DFT results

YNiAl2 (space group Cmcm) was studied in r2SCAN, where its phonon entropy Sph(50 K) equals 6.4 J/(mol K), its phonon entropy Sph(100 K) equals 28.8 J/(mol K), its phonon entropy Sph(200 K) equals 75.2 J/(mol K), its phonon entropy Sph(298 K) equals 109.6 J/(mol K), its phonon entropy Sph(600 K) equals 175.6 J/(mol K) and its phonon entropy Sph(1000 K) equals 225.6 J/(mol K).
Within r2SCAN, AsCa₂O₇V (space group Cm) is found to have a phonon entropy Sph(50 K) of 16 J/(mol K), a phonon entropy Sph(100 K) of 59 J/(mol K), a phonon entropy Sph(200 K) of 148 J/(mol K), a phonon entropy Sph(298 K) of 222 J/(mol K), a phonon entropy Sph(600 K) of 383 J/(mol K) and a phonon entropy Sph(1000 K) of 514 J/(mol K).
Within r2SCAN, MgNi₂Sb₂Ti (space group I4̄2d) is found to have a phonon entropy Sph(50 K) of 10.8 J/(mol K), a phonon entropy Sph(100 K) of 47.4 J/(mol K), a phonon entropy Sph(200 K) of 121.2 J/(mol K), a phonon entropy Sph(298 K) of 174.0 J/(mol K), a phonon entropy Sph(600 K) of 274.8 J/(mol K) and a phonon entropy Sph(1000 K) of 349.8 J/(mol K).
BiScF6 (space group R-3) was studied in r2SCAN, where its phonon entropy Sph(50 K) equals 42.4 J/(mol K), its phonon entropy Sph(100 K) equals 97.6 J/(mol K), its phonon entropy Sph(200 K) equals 188.0 J/(mol K), its phonon entropy Sph(298 K) equals 254.4 J/(mol K), its phonon entropy Sph(600 K) equals 384.8 J/(mol K) and its phonon entropy Sph(1000 K) equals 484.0 J/(mol K).
HfSSe (space group P2₁/m) was studied in r2SCAN+rVV10, where its phonon entropy Sph(50 K) equals 12.6 J/(mol K), its phonon entropy Sph(100 K) equals 35.4 J/(mol K), its phonon entropy Sph(200 K) equals 73.8 J/(mol K), its phonon entropy Sph(298 K) equals 100.8 J/(mol K), its phonon entropy Sph(600 K) equals 150.9 J/(mol K) and its phonon entropy Sph(1000 K) equals 188.7 J/(mol K).
Cd(CH₄N₂S)₂(SCN)₂ (space group P1̄) was studied in r2SCAN+rVV10, where its phonon entropy Sph(50 K) equals 55 J/(mol K), its phonon entropy Sph(100 K) equals 143 J/(mol K), its phonon entropy Sph(200 K) equals 281 J/(mol K), its phonon entropy Sph(298 K) equals 391 J/(mol K), its phonon entropy Sph(600 K) equals 642 J/(mol K) and its phonon entropy Sph(1000 K) equals 867 J/(mol K).
Within r2SCAN+U, B₂CoGeO₆ (space group R3̄) is found to have a phonon entropy Sph(50 K) of 3 J/(mol K), a phonon entropy Sph(100 K) of 19 J/(mol K), a phonon entropy Sph(200 K) of 71 J/(mol K), a phonon entropy Sph(298 K) of 122 J/(mol K), a phonon entropy Sph(600 K) of 249 J/(mol K) and a phonon entropy Sph(1000 K) of 362 J/(mol K).
K₄N₆O₁₂Ru (space group R3̄) was studied in r2SCAN, where its phonon entropy Sph(50 K) equals 62 J/(mol K), its phonon entropy Sph(100 K) equals 184 J/(mol K), its phonon entropy Sph(200 K) equals 386 J/(mol K), its phonon entropy Sph(298 K) equals 534 J/(mol K), its phonon entropy Sph(600 K) equals 844 J/(mol K) and its phonon entropy Sph(1000 K) equals 1106 J/(mol K).
Within r2SCAN, Ca₅O₁₃V₃ (space group P6₃/m) is found to have a phonon entropy Sph(50 K) of 34 J/(mol K), a phonon entropy Sph(100 K) of 118 J/(mol K), a phonon entropy Sph(200 K) of 298 J/(mol K), a phonon entropy Sph(298 K) of 443 J/(mol K), a phonon entropy Sph(600 K) of 754 J/(mol K) and a phonon entropy Sph(1000 K) of 1008 J/(mol K).
Within r2SCAN, La(CO3)(OH) (space group P212121) is found to have a phonon entropy Sph(50 K) of 9.8 J/(mol K), a phonon entropy Sph(100 K) of 35.0 J/(mol K), a phonon entropy Sph(200 K) of 84.7 J/(mol K), a phonon entropy Sph(298 K) of 123.9 J/(mol K), a phonon entropy Sph(600 K) of 212.1 J/(mol K) and a phonon entropy Sph(1000 K) of 288.4 J/(mol K).
Within r2SCAN+rVV10, N₂PtSe₂ (space group C2/m) is found to have a phonon entropy Sph(50 K) of 29.0 J/(mol K), a phonon entropy Sph(100 K) of 74.5 J/(mol K), a phonon entropy Sph(200 K) of 141.0 J/(mol K), a phonon entropy Sph(298 K) of 185.0 J/(mol K), a phonon entropy Sph(600 K) of 264.5 J/(mol K) and a phonon entropy Sph(1000 K) of 324.5 J/(mol K).
ZrSi2-type Ge₂Hf was studied in r2SCAN, where its phonon entropy Sph(50 K) equals 9.3 J/(mol K), its phonon entropy Sph(100 K) equals 34.2 J/(mol K), its phonon entropy Sph(200 K) equals 75.9 J/(mol K), its phonon entropy Sph(298 K) equals 103.5 J/(mol K), its phonon entropy Sph(600 K) equals 154.5 J/(mol K) and its phonon entropy Sph(1000 K) equals 192.3 J/(mol K).
Experimentally, NbO (Pm-3m) has a standard entropy of 48.1 J/(mol K) (298 K). NbO (space group Pm3̄m) was studied in r2SCAN, where its phonon entropy Sph(50 K) equals 1.4 J/(mol K), its phonon entropy Sph(100 K) equals 8.8 J/(mol K), its phonon entropy Sph(200 K) equals 26.0 J/(mol K), its phonon entropy Sph(298 K) equals 40.4 J/(mol K), its phonon entropy Sph(600 K) equals 71.2 J/(mol K) and its phonon entropy Sph(1000 K) equals 95.8 J/(mol K).
IrLaO₆Sr₂ (space group R3̄) was studied in r2SCAN, where its phonon entropy Sph(50 K) equals 25 J/(mol K), its phonon entropy Sph(100 K) equals 80 J/(mol K), its phonon entropy Sph(200 K) equals 180 J/(mol K), its phonon entropy Sph(298 K) equals 257 J/(mol K), its phonon entropy Sph(600 K) equals 415 J/(mol K) and its phonon entropy Sph(1000 K) equals 539 J/(mol K).
Experiment gives Ba2O8Si3 (P21/c) a standard entropy of 63.6 cal/(mol K) (298 K). Ba₂O₈Si₃ (space group P2₁) was studied in r2SCAN, where its phonon entropy Sph(50 K) equals 27 J/(mol K), its phonon entropy Sph(100 K) equals 81 J/(mol K), its phonon entropy Sph(200 K) equals 178 J/(mol K), its phonon entropy Sph(298 K) equals 256 J/(mol K), its phonon entropy Sph(600 K) equals 436 J/(mol K) and its phonon entropy Sph(1000 K) equals 586 J/(mol K).
Within r2SCAN+rVV10, MgSe₂Zn (space group Pmc2₁) is found to have a phonon entropy Sph(50 K) of 18.4 J/(mol K), a phonon entropy Sph(100 K) of 50.0 J/(mol K), a phonon entropy Sph(200 K) of 102.0 J/(mol K), a phonon entropy Sph(298 K) of 137.6 J/(mol K), a phonon entropy Sph(600 K) of 204.8 J/(mol K) and a phonon entropy Sph(1000 K) of 255.2 J/(mol K).
B₂GeMnO₆ (space group R3̄) was studied in r2SCAN+U, where its phonon entropy Sph(50 K) equals 4 J/(mol K), its phonon entropy Sph(100 K) equals 23 J/(mol K), its phonon entropy Sph(200 K) equals 77 J/(mol K), its phonon entropy Sph(298 K) equals 129 J/(mol K), its phonon entropy Sph(600 K) equals 257 J/(mol K) and its phonon entropy Sph(1000 K) equals 370 J/(mol K).
Within r2SCAN, Mg₄N₁₂OP₆ (space group I4̄3m) is found to have a phonon entropy Sph(50 K) of 5 J/(mol K), a phonon entropy Sph(100 K) of 37 J/(mol K), a phonon entropy Sph(200 K) of 140 J/(mol K), a phonon entropy Sph(298 K) of 251 J/(mol K), a phonon entropy Sph(600 K) of 536 J/(mol K) and a phonon entropy Sph(1000 K) of 796 J/(mol K).
double perovskite DyO₆SbSr₂ was studied in r2SCAN, where its phonon entropy Sph(50 K) equals 17 J/(mol K), its phonon entropy Sph(100 K) equals 65 J/(mol K), its phonon entropy Sph(200 K) equals 158 J/(mol K), its phonon entropy Sph(298 K) equals 232 J/(mol K), its phonon entropy Sph(600 K) equals 387 J/(mol K) and its phonon entropy Sph(1000 K) equals 509 J/(mol K).
Within r2SCAN, Ru₃Sb₂Zr₂ (space group R3m) is found to have a phonon entropy Sph(50 K) of 14.0 J/(mol K), a phonon entropy Sph(100 K) of 64.4 J/(mol K), a phonon entropy Sph(200 K) of 156.8 J/(mol K), a phonon entropy Sph(298 K) of 220.5 J/(mol K), a phonon entropy Sph(600 K) of 338.8 J/(mol K) and a phonon entropy Sph(1000 K) of 427.0 J/(mol K).
In experiments on GeP (C2/m), the standard entropy is 63 J/(mol K) (298.15 K). Within r2SCAN+rVV10, monoclinic GeP (space group C2/m) is found to have a phonon entropy Sph(50 K) of 5.0 J/(mol K), a phonon entropy Sph(100 K) of 15.8 J/(mol K), a phonon entropy Sph(200 K) of 37.0 J/(mol K), a phonon entropy Sph(298 K) of 53.4 J/(mol K), a phonon entropy Sph(600 K) of 86.0 J/(mol K) and a phonon entropy Sph(1000 K) of 110.8 J/(mol K).
Within r2SCAN+rVV10, ClK₃O (space group Pnma) is found to have a phonon entropy Sph(50 K) of 34.0 J/(mol K), a phonon entropy Sph(100 K) of 82.5 J/(mol K), a phonon entropy Sph(200 K) of 153.0 J/(mol K), a phonon entropy Sph(298 K) of 199.0 J/(mol K), a phonon entropy Sph(600 K) of 283.5 J/(mol K) and a phonon entropy Sph(1000 K) of 347.0 J/(mol K).
InAl2As3 (space group Cc) was studied in r2SCAN+rVV10, where its phonon entropy Sph(50 K) equals 21.0 J/(mol K), its phonon entropy Sph(100 K) equals 60.6 J/(mol K), its phonon entropy Sph(200 K) equals 130.8 J/(mol K), its phonon entropy Sph(298 K) equals 182.4 J/(mol K), its phonon entropy Sph(600 K) equals 281.4 J/(mol K) and its phonon entropy Sph(1000 K) equals 356.4 J/(mol K).
Cd₂O₅U (space group C2/c) was studied in r2SCAN, where its phonon entropy Sph(50 K) equals 27.2 J/(mol K), its phonon entropy Sph(100 K) equals 72.8 J/(mol K), its phonon entropy Sph(200 K) equals 153.6 J/(mol K), its phonon entropy Sph(298 K) equals 215.2 J/(mol K), its phonon entropy Sph(600 K) equals 340.0 J/(mol K) and its phonon entropy Sph(1000 K) equals 439.2 J/(mol K).